{"formula": "cubic ZrNbF6", "sg": "#225", "xc": "MS0", "unit cell volume (Z = 4) [Å³]": 573.4}